Simulation summary

Task: estimate the r2SCAN + spin-orbit coupling result for Sc2MnPd (P4/mmm).
Answer: orbital moments (spins along c, Pd) 0.000 μB and orbital moments (spins along a, Pd) 0.007 μB

Task: estimate the r²SCAN result for In$_{3}$GaO$_{6}$ (Ia$\bar{3}$, cubic) (NM calculation).
Answer: volume 12.3 Å³/atom

Q: What does GGA-PBEsol give for lithium tetraselenophosphate (Li$_{3}$PSe$_{4}$) (Pmn2$_{1}$, orthorhombic) (pressurized to 6 GPa)?
A: The lowest optical phonon at the zone centre (negative if imaginary) is -29.55 cm⁻¹, the mean electronic relative permittivity is 6.472 and the long-wavelength refractive index (mean over directions) is 2.544.

Task: estimate the WC result for BaPdZnGa (R3m).
Answer: density of states within about 0.2 eV of the Fermi level 0.536 states/eV per atom and mean Fermi velocity 5.497 10⁵ m/s

Task: estimate the r2SCAN+rVV10 result for CsLa$_{8}$Au$_{2}$Ge$_{2}$As$_{5}$Te$_{2}$ (R$\bar{3}$m, rhombohedral).
Answer: volume 30.0 Å³/atom

Task: estimate the r2SCAN + spin-orbit coupling result for holes in LiY(BH4)4 (P-42m).
Answer: highest power factor over relaxation time (300 K) 15 ×10¹⁰ W/(m K² s), highest power factor over relaxation time (600 K) 28 ×10¹⁰ W/(m K² s) and highest power factor over relaxation time (900 K) 34 ×10¹⁰ W/(m K² s)

Q: What does r²SCAN give for Ru$_{3}$NbN$_{4}$ (Pm$\bar{3}$m, cubic)?
A: The density of states within about 0.2 eV of the Fermi level is 0.655 states/eV per atom and the spin polarisation near the Fermi level is -61.52 %.

Q: What does DD-RSH-CAM give for interstitial oxygen ($\mathrm{O_{i}}$) in Ag$_{2}$CdO$_{4}$ (I4$_{1}$/a, tetragonal)?
A: The transition level above valence band (+1/0) is 1.28 eV and the transition level below conduction band (+1/0) is 1.29 eV.